Computed values

| formula | space group | method | p-type Fermi-level pinning energy relative to the valence band maximum [eV] | n-type doping limit (E_CBM − EF) [eV] |
|---|---|---|---|---|
| Ca₃Al₂P₄ | C2/c | r²SCAN with HSE06 band edges | -0.20 | -0.15 |